Calculated properties

Crystal & Symmetry & Theory & Volume per atom [Å³ per atom] \\
\hline
Cs$_4$Ce$_3$YS$_8$ & R$\bar{3}$m & r²SCAN+rVV10 & 30.8 \\
Ca$_2$Cu$_2$HfS$_5$ & C2/m & r2SCAN & 19.3 \\